Simulation summary

Calculations on tetragonal Hf2AuAl2 (P4/mbm, No. 127) with DFT (r2SCAN) yield an energy above hull of 14 meV/atom, a cohesive energy of 5.22 eV/atom, a states at Fermi level of 0.24 per eV per atom, an unenhanced Sommerfeld coefficient of 2.85 mJ/(mol K²), a density of 11.07 g/cm³ and a formation energy with spin-orbit coupling of -0.574 eV/atom.
Calculations on rhombohedral AuSn2P (R3m, No. 160) with DFT (r2SCAN) yield an energy above hull of 122 meV/atom, a cohesive energy of 3.31 eV/atom, a states at Fermi level of 0.32 per eV per atom, an unenhanced Sommerfeld coefficient of 3.00 mJ/(mol K²), a density of 8.61 g/cm³ and a formation energy with spin-orbit coupling of 0.035 eV/atom.